CaLaMg2Co (P4/mmm, No. 123); r2SCAN; energy above hull: 122 meV/atom; cohesive energy: 2.82 eV/atom; states at Fermi level: 0.54 per eV per atom; unenhanced Sommerfeld coefficient: 6.35 mJ/(mol K²); density: 3.49 g/cm³